We ran r2SCAN meta-GGA on the (Y(Hf)–La(Hf)) defect complex in monoclinic HfO2 (P2_1/c) and found that its metastable transition level above valence band (-1/-2) is 0.40 eV.